Computed values

| compound | space group | system | functional | result |
|---|---|---|---|---|
| YNpCl6 | C2 | - | r2SCAN+rVV10 | calculated Eg^dir 1.87 eV; calculated band gap with SOC 1.68 eV |
| AcCuCl4 | I4_1/a | - | hybrid DFT (HSE06) | calculated Eg^dir 4.57 eV; calculated band gap with SOC 4.50 eV; calculated smallest direct gap including spin–orbit coupling (SOC) 4.56 eV |
| TlCO2H(001) surface | Pnna | film thickness 5.8 Å | DFT (PBEsol) | surface energy per unit area 0.21 J/m2 |
| CoRh5 | Pmmm | - | r2SCAN with spin–orbit coupling | local orbital moment on Co for spin quantisation along the c axis 0.095 μB; Co orbital magnetic moment (spin quantization axis along b) 0.086 μB |
| Sc3AlO6 | Cmc2_1 | - | DFT (r2SCAN) | phonon frequency ω of the mode with the highest Raman intensity 373 1/cm; percentage share of the strongest Raman line in the spectrum's area 10; Raman scattering efficiency S of the strongest mode 33 ×10⁻⁹ per cm per sr; total Raman scattering efficiency S 330 ×10⁻⁹ per cm per sr; average high-frequency dielectric constant ε∞ 4.18 |
| Zr5Si2Bi2 | Cmce | - | DFT (r2SCAN) | absorptive part ε2 of the interband dielectric function averaged from 800 to 2500 nm 37 |
| Rb2KNaCl4 | Imma | - | r2SCAN+rVV10 | splitting of the top two valence bands 0.00 eV |
| Dy3Cu4Ge4 | Immm | - | DFT (r2SCAN) | ρa(300 K) 14 μΩ-cm; electrical resistivity along the b axis at 300 K 23 μΩ-cm; resistivity parallel to c at 300 K 34 μΩ-cm |